Simulation summary

Q: What does r2SCAN meta-GGA give for Ga3Co4Ge (space group R-3m)?
A: The unit cell volume (hexagonal axes) is 281.3 Å³, the number of formula units Z is 3 and the volume per atom is 11.72 Å³.